r2SCAN+U gives RhNiLa2O6 [C2/m] an energy above the convex hull of 10 meV per atom, an electronic DOS g(EF) of 0.08 per eV per atom, a bare electronic specific heat coefficient γ of 1.9 mJ/(mol K²) and a density ρ of 7.27 g/cm3. r2SCAN predicts that Y8Ag2Ga [C2/m] has an energy above the convex hull of 35 meV per atom, a crystal binding energy relative to isolated atoms of 4.01 eV atom⁻¹, an electronic DOS g(EF) of 0.59 per eV per atom, a bare electronic specific heat coefficient γ of 15.3 mJ/(mol K²) and a density ρ of 5.38 g/cm3. r2SCAN predicts that AlCu2Ca2 [Immm] has an energy above the convex hull of 0.0 meV per atom, a crystal binding energy relative to isolated atoms of 3.34 eV atom⁻¹, an electronic DOS g(EF) of 0.41 per eV per atom, a bare electronic specific heat coefficient γ of 4.85 mJ/(mol K²) and a density ρ of 3.70 g/cm3. r2SCAN, quasi-harmonic to first order, at constant pressure, with the electrons' part, if any gives RuSi4P4 [P1] a heat capacity at constant pressure at room temperature (r2SCAN) of 180.9 J/(mol K). PBEsol+DMFT predicts that ordered Hf0.5Ti0.5As0.5P0.5 [P63mc] has a Sommerfeld coefficient γ of 1.614 mJ/(mol K²). r2SCAN gives Zn2Ni5 [Cccm] an energy above the convex hull of 110 meV per atom, a crystal binding energy relative to isolated atoms of 3.78 eV atom⁻¹, an electronic DOS g(EF) of 0.88 per eV per atom, a bare electronic specific heat coefficient γ of 14.49 mJ/(mol K²) and a density ρ of 8.71 g/cm3. r2SCAN gives SnZr3 [Cmcm] an energy above the convex hull of 25 meV per atom, a crystal binding energy relative to isolated atoms of 5.48 eV atom⁻¹, an electronic DOS g(EF) of 0.69 per eV per atom, a bare electronic specific heat coefficient γ of 6.52 mJ/(mol K²), a density ρ of 7.29 g/cm3 and a formation energy with SOC of -0.398 eV atom⁻¹. PBEsol+DMFT predicts that GaMn3 [P63/mmc] (under 2 GPa pressure) (remark: not the ground state) has a Sommerfeld coefficient γ of 77.40 mJ/(mol K²). In experiments on GaMn3 (tetragonal DO22, I4/mmm) at ambient pressure, the Sommerfeld coefficient is 19 mJ/(mol K²) (polycrystal, fit below 5 K, low-temperature specific heat). r2SCAN+U, quasi-harmonic to first order, at constant pressure, with the electrons' part, if any gives Mn2BaO4 [Pbcn] a CP (r²SCAN+U, T = 300 K) of 140.0 J/(mol K). r2SCAN predicts that Ru2PbLiO8 [C2/m] has an energy above the convex hull of 99 meV per atom, a crystal binding energy relative to isolated atoms of 4.39 eV atom⁻¹, an electronic DOS g(EF) of 0.21 per eV per atom, a bare electronic specific heat coefficient γ of 6.0 mJ/(mol K²), a density ρ of 4.99 g/cm3 and a formation energy with SOC of -1.054 eV atom⁻¹. r2SCAN+rVV10 predicts that Cs2UO2Br4 [P21/c] has a Cv(50 K) of 121.5 J/(mol K), a Cv(100 K) of 169.2 J/(mol K), a Cv(200 K) of 197.1 J/(mol K), a Cv(298 K) of 207.0 J/(mol K), a Cv(600 K) of 217.8 J/(mol K) and a Cv(1000 K) of 222.3 J/(mol K). r2SCAN predicts that ZnCuPdMg [F-43m] has an energy above the convex hull of 54 meV per atom, a crystal binding energy relative to isolated atoms of 3.16 eV atom⁻¹, an electronic DOS g(EF) of 0.31 per eV per atom, a bare electronic specific heat coefficient γ of 2.88 mJ/(mol K²) and a density ρ of 7.58 g/cm3. r2SCAN predicts that ScY5As6 [C2/m] has an energy above the convex hull of 15 meV per atom, a crystal binding energy relative to isolated atoms of 5.25 eV atom⁻¹, an electronic DOS g(EF) of 0.08 per eV per atom, a bare electronic specific heat coefficient γ of 2.3 mJ/(mol K²) and a density ρ of 5.41 g/cm3. r2SCAN predicts that RhNb3 [Pm-3n] has an energy above the convex hull of 0.0 meV per atom, a crystal binding energy relative to isolated atoms of 6.50 eV atom⁻¹, an electronic DOS g(EF) of 0.56 per eV per atom, a bare electronic specific heat coefficient γ of 5.24 mJ/(mol K²) and a density ρ of 9.29 g/cm3. r2SCAN predicts that Ba2LaCu6 [P6/mmm] has an energy above the convex hull of 80 meV per atom, a crystal binding energy relative to isolated atoms of 3.51 eV atom⁻¹, an electronic DOS g(EF) of 0.62 per eV per atom, a bare electronic specific heat coefficient γ of 13.14 mJ/(mol K²) and a density ρ of 6.35 g/cm3. PBEsol+DMFT predicts that CoBiS [Pmn21] (+1.5% biaxial strain in the (010) plane) has a Sommerfeld coefficient γ of 2.910 mJ/(mol K²). r2SCAN+U+rVV10 gives Cu2NaRb2Cl6 [C2/m] an energy above the convex hull of 60 meV per atom, an electronic DOS g(EF) of 0.43 per eV per atom, a bare electronic specific heat coefficient γ of 11.2 mJ/(mol K²) and a density ρ of 3.00 g/cm3. r2SCAN+rVV10 gives Pr2Ni2I [Cmcm] an energy above the convex hull of 0.0 meV per atom, an electronic DOS g(EF) of 0.63 per eV per atom, a bare electronic specific heat coefficient γ of 7.50 mJ/(mol K²), a density ρ of 7.02 g/cm3 and a net magnetisation without the 4f contribution of 0.46 μB per formula unit. r2SCAN gives chalcomenite (CuSeO3·2H2O) a lattice vibrational entropy at 50 K of 14 J/(mol K), a lattice vibrational entropy at 100 K of 48 J/(mol K), a lattice vibrational entropy at 200 K of 114 J/(mol K), a lattice vibrational entropy at 298 K of 172 J/(mol K), a lattice vibrational entropy at 600 K of 300 J/(mol K) and a lattice vibrational entropy at 1000 K of 412 J/(mol K). r2SCAN+DMFT at 600 K with a fixed double counting gives Ti5Co8Cu2In5 [I4/m] (double counting: fixed, bands: r2scan, kelvin: 600) a relative DMFT spectral weight of the magnetic ions at the poorer gap edge (taken as 0 for no gap or a gap set by a wide band) of 0.00 % and an electronic heat capacity coefficient by DMFT of 66 mJ/(mol K²). r2SCAN gives FeN [F-43m] a Cv(50 K) of 4.8 J/(mol K), a Cv(100 K) of 14.8 J/(mol K), a Cv(200 K) of 29.0 J/(mol K), a Cv(298 K) of 37.6 J/(mol K), a Cv(600 K) of 46.2 J/(mol K) and a Cv(1000 K) of 48.4 J/(mol K). r2SCAN predicts that W3Nb5 [P4/mmm] has an energy above the convex hull of 15 meV per atom, a crystal binding energy relative to isolated atoms of 7.04 eV atom⁻¹, an electronic DOS g(EF) of 0.85 per eV per atom, a bare electronic specific heat coefficient γ of 16.00 mJ/(mol K²), a density ρ of 12.33 g/cm3 and a formation energy with SOC of -0.019 eV atom⁻¹. r2SCAN predicts that Zn13Ti [C2/m] has an energy above the convex hull of 66 meV per atom, a crystal binding energy relative to isolated atoms of 1.72 eV atom⁻¹, an electronic DOS g(EF) of 0.32 per eV per atom, a bare electronic specific heat coefficient γ of 10.6 mJ/(mol K²) and a density ρ of 7.07 g/cm3. r2SCAN gives the Pd2Al3 IMC a (V_compound − V_elements)/V_elements of 2.44 %, a ΔfH of -390.5 kJ/mol, an energy above competing phases of -20.5 kJ/mol, a Young's modulus of 189 GPa, a B of 141 GPa and an isotropic shear modulus G of 74 GPa.